Computed values

crystal  symmetry  system  theory  remark  result
CsHgBi  P6<sub>3</sub>/mmc, #194  -  r2SCAN+rVV10  -  V/N 41.9 Å³/atom
amorphous Si–O–N (42.4 at.% Si, 2.9 at.% O and 54.7 at.% N)  -  -  r2SCAN+rVV10  a learned potential made the glass  density 3.06 g/cm3
Hf3ZrCo2  Fmm2  -  r2SCAN meta-GGA  -  principal component of the electric field gradient at the zirconium site 9.08 ×10²¹ V/m²; electric field gradient asymmetry η at the zirconium nucleus 0.71; size of the Zr NMR quadrupolar coupling C<sub>Q</sub> 38.6 MHz; position of the highest-frequency peak in the zirconium NQR spectrum 10.7 MHz; principal component of the electric field gradient at the cobalt site -2.18 ×10²¹ V/m²; electric field gradient asymmetry η at the cobalt nucleus 0.16
ZrAl<sub>3</sub>(001) grown on TaO<sub>2</sub>(110)  -  -  r2SCAN+rVV10  -  ideal work of separation 1.78 J/m²; d<sub>min</sub> (film–substrate) 1.75 angstrom; contact potential V<sub>c</sub> 0.64 eV
VNiB  Cmcm, #63  -  r2SCAN meta-GGA  -  elastic shear modulus 163 GPa; elastic modulus 405 GPa; Poisson's ratio 0.24; density 7.04 g/cm3; modulus of hydrostatic compression 262 GPa; A<sub>U</sub> 0.61
La3AlCrS7  P21  at 600 K  r2SCAN meta-GGA  -  κ<sub>lat</sub> 0.65 W/(m K); isotopically pure κ<sub>ph</sub> 0.65 W/(m K); lattice thermal conductivity at a grain size of 100 nm 0.60 W/(m K); thermal diffusivity α (lattice only) 0.37 mm²/s; heat capacity at constant volume (C<sub>v</sub>) 1.76 MJ/(m³ K); anharmonic phonon linewidth as a percentage of phonon frequency (weighted by heat capacity) 7.3
CuGeBi<sub>2</sub>  I-42d, #122  -  DFT-LDA  -  density of states within about 0.2 eV of the Fermi energy 0.461 states/eV per atom
cobalt metaborate  C2/c, #15  -  r2SCAN+U  -  C<sub>11</sub> 338 GPa; C<sub>12</sub> 127 GPa; C<sub>13</sub> 108 GPa; C<sub>22</sub> 284 GPa; C<sub>23</sub> 144 GPa; C<sub>33</sub> 418 GPa
Ra2In2O5  Ima2  N on O's site, site 4b at 0.25 0.65 0.34, in the growth that favours it most  r2SCAN with HSE06 band edges  -  defect formation energy of the 0 charge state for E<sub>F</sub> at the valence band edge 2.63 eV; defect formation energy of the -1 charge state for E<sub>F</sub> at the valence band edge 4.30 eV
NaHoS2  R-3m  -  r2SCAN meta-GGA  -  highest longitudinal-optic (LO) polar mode frequency 313 cm^-1
Ag<sub>3</sub>Au<sub>5</sub>  Pmm2, #25  -  r2SCAN meta-GGA  -  minimum Au–Au interatomic distance 2.88 angstrom; minimum Ag–Ag interatomic distance 2.89 angstrom; NN Ag–Au separation 2.89 angstrom
HfNiP  P6<sub>3</sub>/mmc, #194  -  r2SCAN meta-GGA  -  CIELAB lightness L* 70; a* 0.00; CIELAB yellow-blue coordinate b* -1; C* 1